1. Ho2Ni3Ir(10-11) surface (R-3m, rhombohedral): RPBE RPBE adsorption energy of CO -2.46 eV